1. Rb4HI2Cl [Cmmm]: MACE-MPA-0 (machine-learned potential) Debye temperature from elastic constants 126.5 K
2. Ba2BiBr [R-3m]: GGA-PBEsol Debye temperature from elastic constants 141.9 K
3. LaAuGe2 [R-3m]: HSE12s Debye temperature from elastic constants 214.3 K
4. La2Ag4AlCdIn2 [P4mm]: MACE-MPA-0 (machine-learned potential) Debye temperature from elastic constants 131.4 K
5. ordered ZrAuAl0.75Ga0.25 [P-43m]: r²SCAN Debye temperature from elastic constants 314.4 K
6. AgCd2InS4 [I-42m]: GGA-PBEsol Debye temperature from elastic constants 214.9 K
7. ordered BeHg0.5Zn0.5Te2 [P3m1]: GGA-PBEsol Debye temperature from elastic constants 220.4 K
8. CdAlAsTe [R3m]: r²SCAN Debye temperature from elastic constants 247.0 K